PtSn4 (Ccce) was studied in PBE, where its volume of the conventional unit cell (20 atoms) equals 495.5 Å³ and its volume per atom equals 24.78 Å³.